Calculated properties

Formula, Space group, Case, Theory, Result, observed
Hf2ON2, P-3m1, -, DFT (PBE), ρ_calc 11.01 g/cm³; E_coh per atom 7.31 eV atom⁻¹, -
CdIn2Se4, "I-42m, no. 121", -, HSE06 hybrid DFT, calculated E_g (direct) 1.73 eV, "CdIn2Se4 (β): smallest direct gap 1.49 eV (300 K, absorption)"
RbClF2, "I4/mcm, no. 140", -, HSE06 hybrid DFT, calculated band gap 5.15 eV, -
YRe3O12, "P6_3/m, no. 176", -, HSE06 hybrid DFT, calculated E_g (direct) 5.67 eV; calculated E_gap with SO coupling 5.57 eV; ρ_calc 5.05 g/cm³; E_compound − E_competing phases 13 meV atom⁻¹, -
Li2(OH)Cl, "P4mm, no. 99", -, r2SCAN+rVV10, ρ_calc 1.96 g/cm³; E_compound − E_competing phases 6 meV atom⁻¹; E_coh per atom 3.80 eV atom⁻¹, -
Ho2MgNi2, "P4/mbm, no. 127", element: Mg, r2SCAN meta-GGA, mean screening shift of the Mg 2p3/2 core level 0.03 eV, -
La2BiH3, "C2/m, no. 12", -, r2SCANh, volume per atom 19.3 Å³ per atom, -
"WSe2 grown in a hydrogen ambient (10^−1.5 bar, 1100 °C, anion share 0.62) with Nb at a doping level of 10^20.5 cm⁻³ and given a post-growth anneal at 475 °C", -, -, VASP (PBEsol), log₁₀ of the valence-band hole concentration in cm⁻³ 20.50; acceptor ionisation energy 0.0789 eV; common logarithm of the solubility per cubic centimeter 21.23; supersaturation expressed as a chemical potential difference -0.505 eV, -
Cu, Fm-3m, +0.75% biaxial strain in the (001) plane, r2SCAN meta-GGA, "near-Fermi-level density of states (DOS, window half-width ≈ 0.2 eV) 0.285 states/eV per atom; average electron speed at the Fermi level 11.40 10⁵ m/s; isotropically averaged Drude plasma energy 9.263 eV; unscreened plasma energy in the basal plane 9.270 eV; Drude plasma frequency for light polarized along c 9.249 eV; ρ × λ (directional average) 6.591 10⁻¹⁶ Ω m²", "unstrained Cu (Fm-3m): plasma energy 9.3 eV (optical constants), plasma energy 9.3 eV (bulk, Drude parameter), plasma energy 8.4 eV (300 K, infrared Drude fit)"
TaN, P-62m, at 9 GPa, DFT (PBEsol), "e-ph resistivity at 300 K (I ∥ ab) 9.724 micro-ohm cm; ρ_c (phonon-limited, 300 K) 9.977 micro-ohm cm; e-ph coupling constant 0.108; mean free path l_e of conduction electrons at 300 K 36.38 nm", "TaN (ε, P-62m) at ambient pressure: resistivity 128 μΩ cm"
Ag2Al2SeS3, "C2, no. 5", +1.5% biaxial strain in the (001) plane, DFT (PBEsol), directional harmonic mean hole mass ⟨1/m_h*⟩⁻¹ 0.549 m_e; ΔE vs. the undeformed cell 2.361 meV atom⁻¹; mean in-plane stress σ_∥ (positive = tensile) 1.209 GPa, -
C2H3N2Br2, "P-1, no. 2", -, r2SCAN+D4, magnetic moment 0.00 μB/atom, -